{"formula": "CaCuP2Pd", "sg": "I-4m2", "xc": "DFT (r2SCAN)", "imaginary dielectric function ε2 (interband only) at 3 eV": 7.6, "imaginary dielectric function ε2 (interband only) at 5 eV": 7.9}
{"formula": "HfGeSi", "sg": "Cmcm", "xc": "DFT (r2SCAN)", "imaginary dielectric function ε2 (interband only) at 3 eV": 22, "imaginary dielectric function ε2 (interband only) at 5 eV": 16}
{"formula": "Ga2Pt2Rh", "sg": "P-3m1", "xc": "DFT (r2SCAN)", "imaginary dielectric function ε2 (interband only) at 0.5 eV": 28, "imaginary dielectric function ε2 (interband only) at 0.75 eV": 21, "imaginary dielectric function ε2 (interband only) at 1 eV": 24, "imaginary dielectric function ε2 (interband only) at 1.25 eV": 27, "imaginary dielectric function ε2 (interband only) at 1.5 eV": 27, "imaginary dielectric function ε2 (interband only) at 2 eV": 20}
{"formula": "Ir5NiS8", "sg": "F-43m", "xc": "DFT (r2SCAN)", "imaginary dielectric function ε2 (interband only) at 0.5 eV": 61, "imaginary dielectric function ε2 (interband only) at 0.75 eV": 35, "imaginary dielectric function ε2 (interband only) at 1 eV": 11, "imaginary dielectric function ε2 (interband only) at 1.25 eV": 5.3, "imaginary dielectric function ε2 (interband only) at 1.5 eV": 6.6, "imaginary dielectric function ε2 (interband only) at 2 eV": 8.0}
{"formula": "As3Sc6Se2Te", "sg": "C2/m", "xc": "DFT (r2SCAN)", "imaginary dielectric function ε2 (interband only) at 3 eV": 8.4, "imaginary dielectric function ε2 (interband only) at 5 eV": 9.7}
{"formula": "As2HLi2Mn2", "sg": "I4/mmm", "xc": "DFT (r2SCAN)", "imaginary dielectric function ε2 (interband only) at 3 eV": 6.6, "imaginary dielectric function ε2 (interband only) at 5 eV": 7.5}
{"formula": "Ag8Sn3", "sg": "C2/m", "xc": "DFT (r2SCAN)", "imaginary dielectric function ε2 (interband only) at 0.5 eV": 119, "imaginary dielectric function ε2 (interband only) at 0.75 eV": 64, "imaginary dielectric function ε2 (interband only) at 1 eV": 41, "imaginary dielectric function ε2 (interband only) at 1.25 eV": 27, "imaginary dielectric function ε2 (interband only) at 1.5 eV": 22, "imaginary dielectric function ε2 (interband only) at 2 eV": 16}
{"formula": "AlCu", "sg": "P212121", "xc": "DFT (r2SCAN)", "imaginary dielectric function ε2 (interband only) at 0.5 eV": 99, "imaginary dielectric function ε2 (interband only) at 0.75 eV": 82, "imaginary dielectric function ε2 (interband only) at 1 eV": 70, "imaginary dielectric function ε2 (interband only) at 1.25 eV": 66, "imaginary dielectric function ε2 (interband only) at 1.5 eV": 66, "imaginary dielectric function ε2 (interband only) at 2 eV": 42}
{"formula": "GaSi3Y3", "sg": "Imm2", "xc": "DFT (r2SCAN)", "imaginary dielectric function ε2 (interband only) at 3 eV": 12, "imaginary dielectric function ε2 (interband only) at 5 eV": 9.7}
{"formula": "Ga3PdSc4", "sg": "P4/mmm", "xc": "DFT (r2SCAN)", "imaginary dielectric function ε2 (interband only) at 0.5 eV": 23, "imaginary dielectric function ε2 (interband only) at 0.75 eV": 36, "imaginary dielectric function ε2 (interband only) at 1 eV": 44, "imaginary dielectric function ε2 (interband only) at 1.25 eV": 37, "imaginary dielectric function ε2 (interband only) at 1.5 eV": 32, "imaginary dielectric function ε2 (interband only) at 2 eV": 22}
{"formula": "CGe3Te4Y8", "sg": "R-3m", "xc": "r2SCAN+rVV10", "imaginary dielectric function ε2 (interband only) at 3 eV": 9.1, "imaginary dielectric function ε2 (interband only) at 5 eV": 10}
{"formula": "GaSi2Y2", "sg": "C2/m", "xc": "DFT (r2SCAN)", "imaginary dielectric function ε2 (interband only) at 3 eV": 15, "imaginary dielectric function ε2 (interband only) at 5 eV": 9.4}
{"formula": "CHf4Te5", "sg": "C2/m", "xc": "DFT (r2SCAN)", "imaginary dielectric function ε2 (interband only) at 3 eV": 9.0, "imaginary dielectric function ε2 (interband only) at 5 eV": 9.8}
{"formula": "Mo12NiSi3", "sg": "Pmmm", "xc": "DFT (r2SCAN)", "imaginary dielectric function ε2 (interband only) at 3 eV": 24, "imaginary dielectric function ε2 (interband only) at 5 eV": 14}
{"formula": "GaPt4Sb3Sr2", "sg": "P-4m2", "xc": "DFT (r2SCAN)", "imaginary dielectric function ε2 (interband only) at 3 eV": 6.3, "imaginary dielectric function ε2 (interband only) at 5 eV": 6.7}
{"formula": "Ga", "sg": "C2/m", "xc": "DFT (r2SCAN)", "imaginary dielectric function ε2 (interband only) at 3 eV": 9.7, "imaginary dielectric function ε2 (interband only) at 5 eV": 1.8}
{"formula": "YRh4In6", "sg": "I-42m", "xc": "DFT (r2SCAN)", "imaginary dielectric function ε2 (interband only) at 0.5 eV": 104, "imaginary dielectric function ε2 (interband only) at 0.75 eV": 55, "imaginary dielectric function ε2 (interband only) at 1 eV": 38, "imaginary dielectric function ε2 (interband only) at 1.25 eV": 26, "imaginary dielectric function ε2 (interband only) at 1.5 eV": 22, "imaginary dielectric function ε2 (interband only) at 2 eV": 16}
{"formula": "Sr3Pt2Cu4", "sg": "C2/m", "xc": "DFT (r2SCAN)", "imaginary dielectric function ε2 (interband only) at 3 eV": 10, "imaginary dielectric function ε2 (interband only) at 5 eV": 4.3}
{"formula": "Au5La3Zn6", "sg": "Immm", "xc": "DFT (r2SCAN)", "imaginary dielectric function ε2 (interband only) at 3 eV": 8.5, "imaginary dielectric function ε2 (interband only) at 5 eV": 7.9}
{"formula": "La12MgAl3", "sg": "P4/mmm", "xc": "DFT (r2SCAN)", "imaginary dielectric function ε2 (interband only) at 0.5 eV": 58, "imaginary dielectric function ε2 (interband only) at 0.75 eV": 42, "imaginary dielectric function ε2 (interband only) at 1 eV": 45, "imaginary dielectric function ε2 (interband only) at 1.25 eV": 41, "imaginary dielectric function ε2 (interband only) at 1.5 eV": 36, "imaginary dielectric function ε2 (interband only) at 2 eV": 26}
{"formula": "AuHo", "sg": "Cmcm", "xc": "DFT (r2SCAN)", "imaginary dielectric function ε2 (interband only) at 3 eV": 4.2, "imaginary dielectric function ε2 (interband only) at 5 eV": 6.4}
{"formula": "GaNi4Ta", "sg": "C2/m", "xc": "DFT (r2SCAN)", "imaginary dielectric function ε2 (interband only) at 3 eV": 22, "imaginary dielectric function ε2 (interband only) at 5 eV": 10}
{"formula": "VSe2 (vanadium(IV) selenide)", "sg": "R-3m", "xc": "r2SCAN+rVV10", "imaginary dielectric function ε2 (interband only) at 0.5 eV": 16, "imaginary dielectric function ε2 (interband only) at 0.75 eV": 9.0, "imaginary dielectric function ε2 (interband only) at 1 eV": 13, "imaginary dielectric function ε2 (interband only) at 1.25 eV": 18, "imaginary dielectric function ε2 (interband only) at 1.5 eV": 15, "imaginary dielectric function ε2 (interband only) at 2 eV": 11}
{"formula": "CdGeNa", "sg": "Imm2", "xc": "DFT (r2SCAN)", "imaginary dielectric function ε2 (interband only) at 3 eV": 23, "imaginary dielectric function ε2 (interband only) at 5 eV": 4.8}
{"formula": "La4NiZn", "sg": "F-43m", "xc": "DFT (r2SCAN)", "imaginary dielectric function ε2 (interband only) at 3 eV": 10, "imaginary dielectric function ε2 (interband only) at 5 eV": 5.0}
{"formula": "Au15Ca2Pd2", "sg": "R-3m", "xc": "DFT (r2SCAN)", "imaginary dielectric function ε2 (interband only) at 3 eV": 9.5, "imaginary dielectric function ε2 (interband only) at 5 eV": 4.4}
{"formula": "AcAu2RbSb2", "sg": "P-3m1", "xc": "r2SCAN+rVV10", "imaginary dielectric function ε2 (interband only) at 0.5 eV": 14, "imaginary dielectric function ε2 (interband only) at 0.75 eV": 11, "imaginary dielectric function ε2 (interband only) at 1 eV": 6.1, "imaginary dielectric function ε2 (interband only) at 1.25 eV": 8.8, "imaginary dielectric function ε2 (interband only) at 1.5 eV": 12, "imaginary dielectric function ε2 (interband only) at 2 eV": 12}
{"formula": "B2CCo2Gd", "sg": "I4/mmm", "xc": "DFT (r2SCAN)", "imaginary dielectric function ε2 (interband only) at 3 eV": 9.5, "imaginary dielectric function ε2 (interband only) at 5 eV": 6.6}
{"formula": "RhRuScTa", "sg": "F-43m", "xc": "DFT (r2SCAN)", "imaginary dielectric function ε2 (interband only) at 0.5 eV": 80, "imaginary dielectric function ε2 (interband only) at 0.75 eV": 40, "imaginary dielectric function ε2 (interband only) at 1 eV": 23, "imaginary dielectric function ε2 (interband only) at 1.25 eV": 21, "imaginary dielectric function ε2 (interband only) at 1.5 eV": 20, "imaginary dielectric function ε2 (interband only) at 2 eV": 15}
{"formula": "Ge2PdRuY", "sg": "I-4m2", "xc": "DFT (r2SCAN)", "imaginary dielectric function ε2 (interband only) at 3 eV": 11, "imaginary dielectric function ε2 (interband only) at 5 eV": 8.9}
{"formula": "CdGa2LiPt2", "sg": "P-3m1", "xc": "DFT (r2SCAN)", "imaginary dielectric function ε2 (interband only) at 3 eV": 6.4, "imaginary dielectric function ε2 (interband only) at 5 eV": 6.3}
{"formula": "S4Sc6Si", "sg": "Cmcm", "xc": "DFT (r2SCAN)", "imaginary dielectric function ε2 (interband only) at 0.5 eV": 69, "imaginary dielectric function ε2 (interband only) at 0.75 eV": 37, "imaginary dielectric function ε2 (interband only) at 1 eV": 31, "imaginary dielectric function ε2 (interband only) at 1.25 eV": 25, "imaginary dielectric function ε2 (interband only) at 1.5 eV": 17, "imaginary dielectric function ε2 (interband only) at 2 eV": 7.7}